{"compound": "CuMgAs", "space_group": "#156", "system": "(11-20) slab, 4.1 Å film", "method": "DFT-LDA", "surface electron affinity (EA) [eV]": 4.24}
{"compound": "Al2TeS2", "space_group": "#109", "system": "(110) slab, outermost layer S, subsurface Al, from the bulk band edges", "method": "HSE06 hybrid DFT", "surface electron affinity (EA) [eV]": 2.50}
{"compound": "BiSrLi", "space_group": "#62", "system": "(100) slab, outermost layer half a plane of Sr, subsurface Li, Bi, Bi, Li, 2 Sr and Li, from the bulk band edges", "method": "r2SCAN+rVV10", "surface electron affinity (EA) [eV]": 0.89}
{"compound": "NbBiO4", "space_group": "#36", "system": "(110) slab, outermost layer O, subsurface Bi, O and O, from the bulk band edges", "method": "r2SCAN meta-GGA", "surface electron affinity (EA) [eV]": 3.78}
{"compound": "ZnPbSeTe", "space_group": "#156", "system": "free-standing 2D crystal, 2 layers", "method": "DFT-LDA", "remark": "doubtful", "surface electron affinity (EA) [eV]": 4.92}
{"compound": "ordered Mg0.25Zn0.75O", "space_group": "#8", "system": "(10-1) slab, outermost layer Zn2O2, subsurface MgZnO2, from the bulk band edges", "method": "HSE06 hybrid DFT", "surface electron affinity (EA) [eV]": 4.09}
{"compound": "PdCs2S2", "space_group": "#36", "system": "(100) slab, 7.4 Å film", "method": "HSE12+SOC", "surface electron affinity (EA) [eV]": 1.18}
{"compound": "SrTi(PO4)2", "space_group": "C2/c", "system": "(20-1) surface, ending in half a plane of SrO2 over 2 O, from the bulk band edges", "method": "HSE06 hybrid DFT", "surface electron affinity (EA) [eV]": 4.39}